First-principles data

compound, space group, experimental value, functional, result
olivine-type Tm₂ZnS₄, -, "density 5.42 g/cm³ (olivine type, calculated from X-ray cell)", r²SCAN, shear modulus 33.2 GPa; Young's modulus 86.8 GPa; Poisson ratio 0.31; density 5.47 g/cm³; hydrostatic bulk modulus 74.6 GPa; universal anisotropy index 0.03
Cs2K2OI2, I4/mmm, -, r²SCAN, shear modulus 5 GPa; Young's modulus 12 GPa
Co₂RuAlC, P4/mmm, -, r²SCAN, shear modulus 132 GPa; Young's modulus 332 GPa; Poisson ratio 0.26; density 7.71 g/cm³; hydrostatic bulk modulus 229 GPa; universal anisotropy index 0.25
uranyl sulphate, P1̄, -, r2SCAN+rVV10, shear modulus 19 GPa; Young's modulus 47 GPa
Hf₂GeSb₃, P4̄m2, -, r²SCAN, shear modulus 49.9 GPa; Young's modulus 128 GPa; Poisson ratio 0.29; density 9.87 g/cm³; hydrostatic bulk modulus 99.6 GPa; universal anisotropy index 1.1
BeScAlTiO₆, P2₁/c, -, r²SCAN, shear modulus 108 GPa; Young's modulus 275 GPa
Ni₇ZnSb₂, I4/mmm, -, r²SCAN, shear modulus 52.1 GPa; Young's modulus 140 GPa; Poisson ratio 0.35; density 8.74 g/cm³; hydrostatic bulk modulus 150 GPa; universal anisotropy index 2.2
Cr₅Se₆S₂, P3̄m1, -, r²SCAN, shear modulus 37.0 GPa; Young's modulus 91.2 GPa; Poisson ratio 0.23; density 5.13 g/cm³; hydrostatic bulk modulus 54.6 GPa; universal anisotropy index 0.32
Ca₃O(CO₄), I4/mcm, -, r²SCAN, shear modulus 50 GPa; Young's modulus 132 GPa
Cu₂NiSiS₄, Fmm2, -, r²SCAN, shear modulus 37 GPa; Young's modulus 97 GPa
Sc₅TaRh₆, Cmmm, -, r²SCAN, shear modulus 31.9 GPa; Young's modulus 89.6 GPa; Poisson ratio 0.40; density 8.57 g/cm³; hydrostatic bulk modulus 154 GPa; universal anisotropy index 3.7
YZr₄Rh₅, P4/mmm, -, r²SCAN, shear modulus 35.9 GPa; Young's modulus 99.6 GPa; Poisson ratio 0.39; density 8.82 g/cm³; hydrostatic bulk modulus 148 GPa; universal anisotropy index 0.47
LaPdScS₃, P2₁/m, -, r²SCAN, shear modulus 31.0 GPa; Young's modulus 82.7 GPa; Poisson ratio 0.34; density 5.28 g/cm³; hydrostatic bulk modulus 82.4 GPa; universal anisotropy index 2.5
Ti₂Ta₅, C2/m, -, r²SCAN, shear modulus 52 GPa; Young's modulus 142 GPa
MgHfAu₄, C2/m, -, r²SCAN, shear modulus 46.9 GPa; Young's modulus 126 GPa; Poisson ratio 0.34; density 15.3 g/cm³; hydrostatic bulk modulus 132 GPa; universal anisotropy index 1.9
Y₃CuAl₃Ge₂, P6̄2m, -, r²SCAN, shear modulus 56.4 GPa; Young's modulus 140 GPa; Poisson ratio 0.24; density 5.23 g/cm³; hydrostatic bulk modulus 88.5 GPa; universal anisotropy index 0.62